Calculated properties

phenacite-type Ge3N4, tantalum-for-germanium substitution (Ta_{Ge}), 1 of 12 replaced / MACE-MPA-0+D3(BJ) (machine-learned potential) / substitutional energy -0.87 eV
Cd6ZnS7 (cadmium zinc sulfide) (F222), mercury-for-cadmium substitution (Hg_{Cd}) (site 1 of 3), 1 of 12 replaced / DFT (PBEsol) / substitutional energy 0.90 eV
NbO (Pm-3m), S substituting for O, 1 in 12 / SevenNet-l3i5 (machine-learned potential) / substitutional energy 3.44 eV
ZrSnS4 (zirconium tin sulfide) (P2_1), vanadium-for-zirconium substitution, 1 of 4 replaced / DFT-LDA (remark: doubtful: it includes the strain energy of another functional's geometry) / substitutional energy 3.00 eV
Ba3Ga2Si4 (barium gallium silicide) (C2/m), tin-for-gallium substitution (Sn_{Ga}), 1 of 6 replaced / HSE06 hybrid DFT (remark: doubtful: it includes the strain energy of another functional's geometry) / substitutional energy 0.50 eV
L12 MnNi3, cadmium-for-manganese substitution (Cd_{Mn}), 1 of 8 replaced / HSE06 hybrid DFT (remark: doubtful: it includes the strain energy of another functional's geometry) / substitutional energy 1.48 eV
CsCl-type ScRu, zirconium-for-scandium substitution (Zr_{Sc}), 1 of 16 replaced / PET-OMat-S (machine-learned potential) / substitutional energy -0.61 eV
GaAl3B2P6 (C2), As substituting for P (next to 2 Al and 2 B), 1 in 18 / r2SCAN+D3(BJ) (remark: doubtful: the cell isn't fully relaxed) / substitutional energy 0.34 eV
Ti6Ge2Si (P31m), antimony-for-silicon substitution (Sb_{Si}), 1 of 6 replaced / r2SCAN meta-GGA / substitutional energy 1.39 eV
BaCuAlSi2 (I-4m2), As substituting for Si, 1 in 10 / DFT (PBEsol) / substitutional energy -0.26 eV
Ta3CN2 (P-6m2), oxygen-for-carbon substitution (O_{C}), 1 of 8 replaced / MACE-MPA-0 (machine-learned potential) / substitutional energy -2.28 eV
V6AlSn intermetallic (Pm-3), gallium-for-aluminum substitution (Ga_{Al}), 1 of 4 replaced / DFT (PBEsol) / substitutional energy -0.21 eV
NbFeIrNi intermetallic (Pmmm), palladium-for-nickel substitution (Pd_{Ni}), 1 of 8 replaced / r2SCAN meta-GGA / substitutional energy 0.05 eV
CuAl2O4 (I41/amd), Zn substituting for Cu, 1 in 4 / HSE06 hybrid DFT (remark: doubtful: it includes the strain energy of another functional's geometry) / substitutional energy -2.47 eV
1T-TiSe2 (P-3m1), yttrium-for-titanium substitution (Y_{Ti}), 1 of 9 replaced / rVV10 / substitutional energy -0.61 eV
Sn3PtS4Se4 (Pm), antimony-for-tin substitution (Sb_{Sn}) (next to 3 S and 3 Se), 1 of 6 replaced / BEEF-vdW / substitutional energy 0.94 eV
Mg8SiGe3 (Pm-3m), P substituting for Ge, 1 in 6 / r2SCAN meta-GGA / substitutional energy -0.35 eV
B2 YIn (Pm-3m), Hf substituting for Y, 1 in 16 / r2SCAN+D3(BJ)-ATM+SOC / substitutional energy 1.45 eV
Hg3SSe2 (Cm), zinc-for-mercury substitution (Zn_{Hg}) (next to 1 S and 3 Se), 1 of 18 replaced / r2SCAN meta-GGA / substitutional energy -1.15 eV
CaAlSi (calcium aluminum silicide) (I4_1md), germanium-for-silicon substitution (Ge_{Si}), 1 of 10 replaced / r2SCAN meta-GGA / substitutional energy -0.25 eV
V7Ni intermetallic (I4/mmm), manganese-for-nickel substitution (Mn_{Ni}), 1 of 4 replaced / DFT (PBEsol) / substitutional energy -0.37 eV
φ-AgIn2 (I4/mcm), gold-for-silver substitution (Au_{Ag}), 1 of 8 replaced / r2SCAN meta-GGA / substitutional energy -0.50 eV
CoPtGe2 (cobalt platinum germanide) (P2_1/m), ruthenium-for-cobalt substitution (Ru_{Co}), 1 of 8 replaced / r2SCAN+rVV10 / substitutional energy -0.13 eV
MgW4Ir5 intermetallic (P4/mmm), manganese-for-tungsten substitution (Mn_{W}) (site 1 of 2), 1 of 16 replaced / PET-OMat-S (machine-learned potential) / substitutional energy 0.12 eV
Sc2CrIr5B2 (P4/mbm), Ga substituting for B, 1 in 8 / DFT (PBEsol) / substitutional energy 1.43 eV
zinc-blende HgSe, lithium-for-mercury substitution (Li_{Hg}), 1 of 16 replaced / DFT (PBEsol) / substitutional energy -1.08 eV
Sc3GaO6 (R-3), Cd substituting for Sc, 1 in 12 / MACE-MPA-0 (machine-learned potential) / substitutional energy 6.88 eV
Sc2AsSb (P4/mmm), bismuth-for-arsenic substitution (Bi_{As}), 1 of 8 replaced / optB86b-vdW (remark: doubtful: it includes the strain energy of another functional's geometry) / substitutional energy 1.10 eV
La2AuCu2 intermetallic (P4/mbm), cadmium-for-copper substitution (Cd_{Cu}), 1 of 12 replaced / r2SCAN meta-GGA / substitutional energy 0.26 eV
Cs2SrSn2S4 (C2/m), Al substituting for Sn, 1 in 6 / PET-OMAD-S (machine-learned potential) / substitutional energy -0.52 eV
CsMnF4 (P4/n), Ni substituting for Mn, 1 in 4 / r2SCAN+rVV10 / substitutional energy 3.10 eV
Al2B3As3Sb2 (C2), gallium-for-aluminum substitution (Ga_{Al}) (site 2 of 2), 1 of 10 replaced / HSE06 hybrid DFT / substitutional energy 0.09 eV